{"compound": "tetragonal TaPt8", "space_group": "I4/mmm, no. 139", "method": "optB88-vdW", "formation energy [eV atom⁻¹]": -0.4}
{"compound": "hexagonal Hf6AuAs2", "space_group": "P-62m, no. 189", "method": "r2SCAN meta-GGA", "average Hf Bader charge [e]": 1.03, "average Au Bader charge [e]": -2.40, "average As Bader charge [e]": -1.89}
{"compound": "tetragonal Nb4CrSi3(100) slab", "space_group": "I4/mcm, no. 140", "system": "Nb termination above Si", "method": "r2SCAN meta-GGA", "average surface stress (f_xx + f_yy)/2 (positive in tension) [N/m]": 3.3}
{"compound": "tetragonal Pt9CuSb2", "space_group": "P4/mmm, no. 123", "method": "r2SCAN meta-GGA", "Pt 5d contribution to N(E_F) in states per eV per Pt atom": 0.60, "Cu 3d contribution to N(E_F) in states per eV per Cu atom": 0.14, "Sb 5s contribution to N(E_F) in states per eV per Sb atom": 0.007, "Sb 5p contribution to N(E_F) in states per eV per Sb atom": 0.085}
{"compound": "Co2ClI5", "space_group": "Amm2", "method": "HSE06 hybrid DFT", "computed minimum vertical band gap [eV]": 1.326}
{"compound": "trigonal FeInIrS5", "space_group": "P3m1, no. 156", "method": "r²SCAN+rVV10", "magnetic moment per atom [Bohr magnetons per atom]": 0.0}
{"compound": "rhombohedral AlSn2Bi", "space_group": "R-3m, no. 166", "method": "r²SCAN+rVV10", "ρ [g cm⁻³]": 7.27, "energy above the lowest-energy combination of other phases [meV/atom]": 168, "cohesive energy (E_coh) [eV atom⁻¹]": 3.14, "total density of states (TDOS) at E_F [per eV per atom]": 0.48}
{"compound": "triclinic Na2HSI", "space_group": "P-1, no. 2", "method": "HSE06 hybrid DFT", "computed largest eigenvalue gap in the neighborhood of the Fermi level [eV]": 4.486, "computed energy gap between occupied and unoccupied states [eV]": 4.486}
{"compound": "KCr(SO4)2", "space_group": "P-3", "method": "r²SCAN+U", "effective density of states in the valence band at room temperature [cm⁻³]": 9.9e+20, "splitting between the top valence band and the next same-spin band [eV]": 0.16, "energy separation between the spin-up and spin-down valence-band maxima [eV]": 0.71}
{"compound": "trigonal Mg3Zn3Se5Te", "space_group": "P3m1, no. 156", "method": "DFT (PBEsol)", "cell volume per atom [Å3/atom]": 25}
{"compound": "SrMg2Cu4", "space_group": "I4/mcm", "method": "r2SCAN meta-GGA", "electric field gradient V_zz at Sr [×10²¹ V/m²]": 7.93, "quadrupole asymmetry parameter for strontium": 0.00, "absolute value of the nuclear quadrupole coupling constant of strontium [MHz]": 58.5, "highest ν_NQR(Sr) [MHz]": 9.75, "electric field gradient V_zz at Mg [×10²¹ V/m²]": 1.41, "quadrupole asymmetry parameter for magnesium": 0.59}
{"compound": "Tl2Sc7N6", "space_group": "P63/mmc", "method": "r²SCAN+rVV10", "formation energy [eV atom⁻¹]": -1.8}